When chalcopyrite CuGaSe2 in I-42d is calculated with GGA-PBE, the conventional cell volume (Z = 4) is 363.3 Å³ and the volume per atom is 22.70 Å³.